First-principles data

When an arsenic dopant on a germanium site in GeSb₄S₇ (P2₁/m, monoclinic) is calculated with r2SCAN+rVV10 with HSE06 band edges, the 0–0 transition energy for hole capture starting from charge state -1 is 1.23 eV, the reorganization energy for hole capture by the q = -1 defect is 0.31 eV, the mean phonon energy ħω for hole capture at q = -1 is 17 meV, the lower bound on the Huang–Rhys factor S for hole capture in charge state -1 is 18.9, the classical barrier for nonradiative hole capture in charge state -1 is 0.67 eV and the E_em (radiative h⁺ capture, initial charge -1) is 0.92 eV. When a carbon dopant on an antimony site in strontium magnesium bismuth antimonide (Sr₂MgBiSb) (Cmc2₁, orthorhombic) is calculated with r2SCAN+rVV10 with HSE06 band edges, the ZPL position for electron capture by a center of charge 0 is 0.68 eV, the relaxation energy E_rel (electron capture, initial charge 0) is 0.31 eV, the mean energy of the phonons coupled to electron capture by a center of charge 0 is 20 meV, the Huang–Rhys factor (lower bound) for electron capture in the 0 charge state is 15.9, the classical barrier height E_b for radiationless electron capture at defect charge 0 is 0.11 eV and the PL band maximum ħω_max for radiative capture of a CBM electron in charge state 0 is 0.37 eV. We ran r2SCAN+rVV10 with HSE06 band edges on an antimony dopant on a germanium site in Ba₂GeTe₂Se₂ (P2₁/m, monoclinic) and found that its 0–0 transition energy for hole capture starting from charge state -1 is 0.80 eV, its reorganization energy for hole capture by the q = -1 defect is 0.30 eV, its mean phonon energy ħω for hole capture at q = -1 is 14 meV, its lower bound on the Huang–Rhys factor S for hole capture in charge state -1 is 21.0, its classical barrier for nonradiative hole capture in charge state -1 is 0.21 eV and its E_em (radiative h⁺ capture, initial charge -1) is 0.51 eV. When a missing sulfur atom in Zn₃Se₂S (Cc, monoclinic) is calculated with r2SCAN with HSE06 band edges, the ZPL position for electron capture by a center of charge +1 is 1.76 eV, the relaxation energy E_rel (electron capture, initial charge +1) is 1.24 eV, the mean energy of the phonons coupled to electron capture by a center of charge +1 is 12 meV, the Huang–Rhys factor (lower bound) for electron capture in the +1 charge state is 108.2 and the classical barrier height E_b for radiationless electron capture at defect charge +1 is 0.05 eV. We ran HSE06 on a barium dopant on a molybdenum site in 2H-molybdenum disulfide (remark: further charges may be stable) and found that its ZPL position for electron capture by a center of charge 0 is 1.16 eV, its relaxation energy E_rel (electron capture, initial charge 0) is 0.12 eV, its mean energy of the phonons coupled to electron capture by a center of charge 0 is 23 meV, its Huang–Rhys factor (lower bound) for electron capture in the 0 charge state is 5.3, its classical barrier height E_b for radiationless electron capture at defect charge 0 is 2.16 eV and its PL band maximum ħω_max for radiative capture of a CBM electron in charge state 0 is 1.04 eV. When a barium dopant on a boron site in h-boron nitride (P6₃/mmc, hexagonal) is calculated with HSE06, the ZPL position for electron capture by a center of charge 0 is 3.39 eV and the mean energy of the phonons coupled to electron capture by a center of charge 0 is 104 meV. When a nickel dopant on a zirconium site in 1T-zirconium disulfide (P3̄m1, trigonal) is calculated with r2SCAN+rVV10 with HSE06 band edges (remark: further charges may be stable), the ZPL position for electron capture by a center of charge 0 is 0.89 eV, the relaxation energy E_rel (electron capture, initial charge 0) is 0.52 eV, the mean energy of the phonons coupled to electron capture by a center of charge 0 is 29 meV, the Huang–Rhys factor (lower bound) for electron capture in the 0 charge state is 17.5 and the classical barrier height E_b for radiationless electron capture at defect charge 0 is 0.07 eV. When a missing tellurium atom in alpha-germanium telluride is calculated with r2SCAN+rVV10 with HSE06 band edges, the 0–0 transition energy for hole capture starting from charge state +1 is 0.51 eV, the reorganization energy for hole capture by the q = +1 defect is 0.13 eV, the mean phonon energy ħω for hole capture at q = +1 is 13 meV, the lower bound on the Huang–Rhys factor S for hole capture in charge state +1 is 9.4, the classical barrier for nonradiative hole capture in charge state +1 is 0.29 eV and the E_em (radiative h⁺ capture, initial charge +1) is 0.38 eV. When Zn on Li's site in Li2O (Pnma) (site 4c at 0.14 0.25 0.58) is calculated with r2SCAN with HSE06 band edges, the 0–0 transition energy for hole capture starting from charge state -1 is 4.75 eV, the reorganization energy for hole capture by the q = -1 defect is 1.63 eV, the mean phonon energy ħω for hole capture at q = -1 is 60 meV, the lower bound on the Huang–Rhys factor S for hole capture in charge state -1 is 26.9, the classical barrier for nonradiative hole capture in charge state -1 is 1.50 eV and the E_em (radiative h⁺ capture, initial charge -1) is 3.12 eV. We ran r2SCAN with HSE06 band edges on a fluorine dopant on a sulfur site in calcium indium sulfide (Cccm, orthorhombic) (8l site at (0.21, 0.93, 0)) (remark: further charges may be stable) and found that its 0–0 transition energy for hole capture starting from charge state -1 is 2.07 eV, its reorganization energy for hole capture by the q = -1 defect is 0.83 eV, its mean phonon energy ħω for hole capture at q = -1 is 22 meV, its lower bound on the Huang–Rhys factor S for hole capture in charge state -1 is 38.4, its classical barrier for nonradiative hole capture in charge state -1 is 0.46 eV and its E_em (radiative h⁺ capture, initial charge -1) is 1.24 eV. When a nitrogen dopant on a sulfur site in Al₅As₃S₃ (Pmm2, orthorhombic) (2h site at (0.5, 0.34, 0.27)) is calculated with r2SCAN with HSE06 band edges (remark: further charges may be stable), the ZPL position for electron capture by a center of charge 0 is 1.67 eV, the relaxation energy E_rel (electron capture, initial charge 0) is 0.76 eV, the mean energy of the phonons coupled to electron capture by a center of charge 0 is 39 meV, the Huang–Rhys factor (lower bound) for electron capture in the 0 charge state is 19.8, the classical barrier height E_b for radiationless electron capture at defect charge 0 is 0.27 eV and the PL band maximum ħω_max for radiative capture of a CBM electron in charge state 0 is 0.90 eV. We ran r2SCAN+rVV10 with HSE06 band edges on an arsenic dopant on a selenium site in rock-salt barium selenide and found that its ZPL position for electron capture by a center of charge 0 is 1.43 eV, its relaxation energy E_rel (electron capture, initial charge 0) is 0.44 eV, its mean energy of the phonons coupled to electron capture by a center of charge 0 is 16 meV, its Huang–Rhys factor (lower bound) for electron capture in the 0 charge state is 27.8, its classical barrier height E_b for radiationless electron capture at defect charge 0 is 0.57 eV and its PL band maximum ħω_max for radiative capture of a CBM electron in charge state 0 is 1.00 eV. When a magnesium dopant on a lanthanum site in strontium lanthanum indium oxide (SrLaInO₄) (Pca2₁, orthorhombic) is calculated with r2SCAN with HSE06 band edges, the ZPL position for electron capture by a center of charge 0 is 3.27 eV, the relaxation energy E_rel (electron capture, initial charge 0) is 1.29 eV, the mean energy of the phonons coupled to electron capture by a center of charge 0 is 47 meV, the Huang–Rhys factor (lower bound) for electron capture in the 0 charge state is 27.6, the classical barrier height E_b for radiationless electron capture at defect charge 0 is 0.76 eV and the PL band maximum ħω_max for radiative capture of a CBM electron in charge state 0 is 1.98 eV. We ran r2SCAN with HSE06 band edges on interstitial Ca in Ca2SnO4 (Pbam) (remark: further charges may be stable) and found that its 0–0 transition energy for hole capture starting from charge state 0 is 3.02 eV, its reorganization energy for hole capture by the q = 0 defect is 0.99 eV, its mean phonon energy ħω for hole capture at q = 0 is 60 meV, its lower bound on the Huang–Rhys factor S for hole capture in charge state 0 is 16.6, its classical barrier for nonradiative hole capture in charge state 0 is 1.04 eV and its E_em (radiative h⁺ capture, initial charge 0) is 2.03 eV. We ran r2SCAN+rVV10 with HSE06 band edges on Mg on La's site in La3CuSnSe7 (P63) (remark: further charges may be stable) and found that its ZPL position for electron capture by a center of charge 0 is 1.70 eV, its relaxation energy E_rel (electron capture, initial charge 0) is 0.31 eV, its PL band maximum ħω_max for radiative capture of a CBM electron in charge state 0 is 1.39 eV and its luminescence band width at 300 K for capture of an electron by the defect with charge 0 is 0.30 eV. When a neodymium dopant on a gallium site in ordered Ga₀.₅Al₁.₅O₃ (P1̄, triclinic) is calculated with r2SCAN with HSE06 band edges, the ZPL position for electron capture by a center of charge +1 is 4.71 eV, the relaxation energy E_rel (electron capture, initial charge +1) is 1.45 eV, the mean energy of the phonons coupled to electron capture by a center of charge +1 is 72 meV, the Huang–Rhys factor (lower bound) for electron capture in the +1 charge state is 20.2, the classical barrier height E_b for radiationless electron capture at defect charge +1 is 1.83 eV and the PL band maximum ħω_max for radiative capture of a CBM electron in charge state +1 is 3.26 eV. We ran r2SCAN with HSE06 band edges on interstitial Pd in cubic Y2O3 (Ia-3) (remark: further charges may be stable) and found that its 0–0 transition energy for hole capture starting from charge state 0 is 2.87 eV, its reorganization energy for hole capture by the q = 0 defect is 1.74 eV, its E_em (radiative h⁺ capture, initial charge 0) is 1.13 eV and its PL FWHM (300 K, hole capture, initial charge 0) is 0.75 eV. We ran r2SCAN with HSE06 band edges on the hydrogen interstitial in InPS₄ (I4̄, tetragonal) and found that its 0–0 transition energy for hole capture starting from charge state -1 is 1.82 eV, its reorganization energy for hole capture by the q = -1 defect is 0.77 eV, its mean phonon energy ħω for hole capture at q = -1 is 31 meV, its lower bound on the Huang–Rhys factor S for hole capture in charge state -1 is 24.9, its classical barrier for nonradiative hole capture in charge state -1 is 0.36 eV and its E_em (radiative h⁺ capture, initial charge -1) is 1.05 eV. When a selenium self-interstitial in silver copper gallium selenide (AgCuGa₂Se₄) (I4̄, tetragonal) is calculated with r2SCAN with HSE06 band edges, the ZPL position for electron capture by a center of charge +1 is 1.04 eV, the relaxation energy E_rel (electron capture, initial charge +1) is 0.19 eV, the mean energy of the phonons coupled to electron capture by a center of charge +1 is 16 meV, the Huang–Rhys factor (lower bound) for electron capture in the +1 charge state is 11.8, the classical barrier height E_b for radiationless electron capture at defect charge +1 is 0.91 eV and the PL band maximum ħω_max for radiative capture of a CBM electron in charge state +1 is 0.84 eV. We ran r2SCAN with HSE06 band edges on a magnesium dopant on a gallium site in barium gallium oxide (BaGa₄O₇) (Pmn2₁, orthorhombic) (on the 4b lattice site at 0.25, 0.19, 0.48) and found that its ZPL position for electron capture by a center of charge 0 is 3.45 eV, its relaxation energy E_rel (electron capture, initial charge 0) is 1.14 eV, its mean energy of the phonons coupled to electron capture by a center of charge 0 is 48 meV, its Huang–Rhys factor (lower bound) for electron capture in the 0 charge state is 23.8, its classical barrier height E_b for radiationless electron capture at defect charge 0 is 1.18 eV and its PL band maximum ħω_max for radiative capture of a CBM electron in charge state 0 is 2.32 eV. We ran r2SCAN with HSE06 band edges on a missing phosphorus atom in Cd₂SnGeP₄ (I4̄, tetragonal) and found that its ZPL position for electron capture by a center of charge +1 is 0.83 eV, its relaxation energy E_rel (electron capture, initial charge +1) is 0.25 eV, its mean energy of the phonons coupled to electron capture by a center of charge +1 is 24 meV, its Huang–Rhys factor (lower bound) for electron capture in the +1 charge state is 10.5, its classical barrier height E_b for radiationless electron capture at defect charge +1 is 0.33 eV and its PL band maximum ħω_max for radiative capture of a CBM electron in charge state +1 is 0.58 eV. We ran r2SCAN with HSE06 band edges on a lithium dopant on a zinc site in calcite-type zinc carbonate (remark: further charges may be stable) and found that its ZPL position for electron capture by a center of charge 0 is 4.84 eV, its relaxation energy E_rel (electron capture, initial charge 0) is 1.08 eV, its mean energy of the phonons coupled to electron capture by a center of charge 0 is 92 meV, its Huang–Rhys factor (lower bound) for electron capture in the 0 charge state is 11.6, its classical barrier height E_b for radiationless electron capture at defect charge 0 is 3.29 eV and its PL band maximum ħω_max for radiative capture of a CBM electron in charge state 0 is 3.76 eV. We ran r2SCAN with HSE06 band edges on a nitrogen self-interstitial in Na₂Li(NH₂)₃ (P4₂/m, tetragonal) and found that its ZPL position for electron capture by a center of charge +1 is 2.62 eV and its relaxation energy E_rel (electron capture, initial charge +1) is 1.69 eV. When a nitrogen dopant on an oxygen site in kermesite (antimony oxysulfide) (Wyckoff site 2i, x = 0.07, y = 0.91, z = 0.07) is calculated with r2SCAN+rVV10 with HSE06 band edges, the ZPL position for electron capture by a center of charge 0 is 1.44 eV, the relaxation energy E_rel (electron capture, initial charge 0) is 0.30 eV, the mean energy of the phonons coupled to electron capture by a center of charge 0 is 41 meV, the Huang–Rhys factor (lower bound) for electron capture in the 0 charge state is 7.5 and the PL band maximum ħω_max for radiative capture of a CBM electron in charge state 0 is 1.13 eV. When a nitrogen dopant on a sulfur site in barium disulfide (C2/c, monoclinic) is calculated with r2SCAN+rVV10 with HSE06 band edges, the 0–0 transition energy for hole capture starting from charge state -1 is 1.88 eV, the reorganization energy for hole capture by the q = -1 defect is 0.66 eV, the mean phonon energy ħω for hole capture at q = -1 is 36 meV, the classical barrier for nonradiative hole capture in charge state -1 is 0.57 eV, the E_em (radiative h⁺ capture, initial charge -1) is 1.22 eV and the PL FWHM (300 K, hole capture, initial charge -1) is 0.47 eV. When a missing iodine atom in scandium iodide (R3̄, rhombohedral) is calculated with r2SCAN+rVV10 with HSE06 band edges, the 0–0 transition energy for hole capture starting from charge state 0 is 2.29 eV, the reorganization energy for hole capture by the q = 0 defect is 0.40 eV, the mean phonon energy ħω for hole capture at q = 0 is 23 meV, the lower bound on the Huang–Rhys factor S for hole capture in charge state 0 is 17.0, the classical barrier for nonradiative hole capture in charge state 0 is 2.27 eV and the E_em (radiative h⁺ capture, initial charge 0) is 1.90 eV. We ran HSE06 on a sulfur dopant on a fluorine site in α-aluminum fluoride (R3̄c, rhombohedral) (remark: further charges may be stable) and found that its 0–0 transition energy for hole capture starting from charge state -1 is 6.41 eV, its reorganization energy for hole capture by the q = -1 defect is 1.52 eV, its mean phonon energy ħω for hole capture at q = -1 is 71 meV, its lower bound on the Huang–Rhys factor S for hole capture in charge state -1 is 21.5, its classical barrier for nonradiative hole capture in charge state -1 is 3.94 eV and its E_em (radiative h⁺ capture, initial charge -1) is 4.89 eV. We ran DD-RSH-CAM on interstitial C in monoclinic HfO2 (P21/c) (remark: further charges may be stable) and found that its 0–0 transition energy for hole capture starting from charge state +1 is 4.30 eV, its reorganization energy for hole capture by the q = +1 defect is 1.84 eV, its E_em (radiative h⁺ capture, initial charge +1) is 2.47 eV and its PL FWHM (300 K, hole capture, initial charge +1) is 0.97 eV. We ran r2SCAN with HSE06 band edges on a missing oxygen atom in tetragonal Sr₂ZnMoO₆ (8h site at (0.22, 0.3, 0)) (remark: further charges may be stable) and found that its 0–0 transition energy for hole capture starting from charge state +1 is 2.75 eV, its reorganization energy for hole capture by the q = +1 defect is 0.88 eV, its mean phonon energy ħω for hole capture at q = +1 is 69 meV, its classical barrier for nonradiative hole capture in charge state +1 is 1.00 eV, its E_em (radiative h⁺ capture, initial charge +1) is 1.87 eV and its PL FWHM (300 K, hole capture, initial charge +1) is 0.62 eV. When a missing fluorine atom in rubidium thorium fluoride (Rb₂ThF₆) (P6̄2m, hexagonal) (3g site at (0.67, 0, 0.5)) is calculated with r2SCAN with HSE06 band edges (remark: further charges may be stable), the 0–0 transition energy for hole capture starting from charge state 0 is 7.14 eV, the reorganization energy for hole capture by the q = 0 defect is 1.35 eV, the mean phonon energy ħω for hole capture at q = 0 is 35 meV, the lower bound on the Huang–Rhys factor S for hole capture in charge state 0 is 38.1, the classical barrier for nonradiative hole capture in charge state 0 is 6.17 eV and the E_em (radiative h⁺ capture, initial charge 0) is 5.78 eV. When a nitrogen dopant on an oxygen site in ordered Hf₀.₂₅Zr₀.₇₅O₂ (P1, triclinic) (Wyckoff position 1a (0.34, 0.36, 0.4)) is calculated with HSE06 (remark: further charges may be stable), the ZPL position for electron capture by a center of charge 0 is 3.39 eV, the relaxation energy E_rel (electron capture, initial charge 0) is 1.20 eV, the mean energy of the phonons coupled to electron capture by a center of charge 0 is 55 meV, the Huang–Rhys factor (lower bound) for electron capture in the 0 charge state is 21.7, the classical barrier height E_b for radiationless electron capture at defect charge 0 is 1.00 eV and the PL band maximum ħω_max for radiative capture of a CBM electron in charge state 0 is 2.19 eV. When tellurium on the silver site in Ag₆W₃O₈(TeO₃)₄ (C2/c, monoclinic) (crystallographic site 8f, atomic coordinates (0.11, 0.15, 0.7)) is calculated with r2SCAN with HSE06 band edges, the ZPL position for electron capture by a center of charge 0 is 1.97 eV, the relaxation energy E_rel (electron capture, initial charge 0) is 0.59 eV, the mean energy of the phonons coupled to electron capture by a center of charge 0 is 44 meV, the classical barrier height E_b for radiationless electron capture at defect charge 0 is 0.80 eV, the PL band maximum ħω_max for radiative capture of a CBM electron in charge state 0 is 1.38 eV and the luminescence band width at 300 K for capture of an electron by the defect with charge 0 is 0.46 eV.